First-principles data

According to r²SCAN, Pd5Ba2Ge4 (#64) has a number of 5p electrons per barium atom in filled states of 6.0, a barycentre of the filled part of the Ba 5p band referenced to the Fermi energy of -13.90 eV, a number of 4d electrons per palladium atom in filled states of 9.3, a barycentre of the filled part of the Pd 4d band referenced to the Fermi energy of -3.43 eV, a number of 4s electrons per germanium atom in filled states of 1.5 and a barycentre of the filled part of the Ge 4s band referenced to the Fermi energy of -8.86 eV. At the r²SCAN level, AmLiSe2 (#166) shows a mean Bader charge on lithium atoms of 0.91 e, a mean Bader charge on americium atoms of 1.62 e and a mean Bader charge on selenium atoms of -1.26 e. At the r²SCAN level, Pt2Ni5 (#12) shows a mean Bader charge on nickel atoms of 0.22 e and a mean Bader charge on platinum atoms of -0.56 e. According to r2SCAN+U, weberite-type InNiNa2F7 (#62) has a √⟨u_a²⟩ of In at 298 K of 0.081 Å, an RMS atomic displacement (In, b axis, 298 K) of 0.081 Å, a root-mean-square displacement of indium along the c axis at 298 K of 0.083 Å, a √⟨u_a²⟩ of F at 298 K of 0.117 Å, an RMS atomic displacement (F, b axis, 298 K) of 0.112 Å and a root-mean-square displacement of fluorine along the c axis at 298 K of 0.128 Å. According to r2SCAN+U, Co2NiF6 (#136) has a Co quadrupolar coupling constant C_Q (absolute value) of 100 MHz and a highest Co NQR frequency of 21.5 MHz. According to PET-OMat-S (machine-learned potential), BeCdGe2Bi4 (#82) (at the lattice parameters of BeCdSn2Bi4) (remark: without LO-TO splitting) has a highest optical phonon frequency at Γ of 341 1/cm. At the r2SCAN+rVV10 with HSE06 band edges level, Fd-3m ScNi2 (111) on R-3m Sr3P2O8 (0001) (remark: this method failed a lab check: a barrier's change between two metals on one substrate) shows an n-type SBH of 1.83 eV and a p-type SBH of 5.70 eV. According to HSE06, the (100) C6H8CdI2N4 surface (#15) (terminated by H over C, from the bulk band edges) has an E_vac − E_CBM of 0.76 eV.